Simulation summary

Within PET-OMat-S (machine-learned potential), Ga2InPAs2 [I-4m2, No. 119] is found to have an E_form of -0.3 eV/atom. Within DFT-PBEsol, ordered CdSe0.5S0.5 [Cm, No. 8] is found to have a theoretical E_g of 0.7 eV. TaVCN [P-6m2, No. 187] was studied in RPBE, where its N(E) within ~0.2 eV of E_F equals 0.525 states/eV per atom and its Fermi velocity averaged over the Fermi surface equals 4.547 10⁵ m/s. Within PBE0, ordered AlSb0.25As0.75 [P-43m, No. 215] (remark: doubtful: it includes the strain energy of another functional's geometry) is found to have an enthalpy of mixing ΔH_mix from the F-43m end members AlAs and AlSb of 32.80 meV per atom. Experimentally, MoF4 (phase not stated) has a cohesive energy of 4.4 eV per atom (heats of formation). Within r2SCAN+rVV10, MoF4 [Fddd] (no spin) is found to have a calculated density of 5.02 g/cc, a cohesive energy per atom of 4.35 eV/atom and a density of states at the Fermi level of 0.599 per eV per atom. Within DFT-r2SCAN, Cu3GeS3Cl [R3m] is found to have an E_form of -0.4 eV/atom. tr3-CaSi2 was studied in DFT-r2SCAN, where its N(E) within ~0.2 eV of E_F equals 0.190 states/eV per atom, its Fermi velocity averaged over the Fermi surface equals 4.012 10⁵ m/s, its Drude ħω_p (rms average over x, y and z) equals 2.069 eV, its ω_p ∥ c equals 2.497 eV, its (ρλ)_avg over directions equals 49.86 10⁻¹⁶ Ω m² and its basal-plane ρλ equals 50.76 10⁻¹⁶ Ω m². Within r2SCAN+rVV10, RaTaN2 [P4/nmm] is found to have a calculated density of 8.07 g/cc, a cohesive energy per atom of 6.11 eV/atom and a density of states at the Fermi level of 0.336 per eV per atom.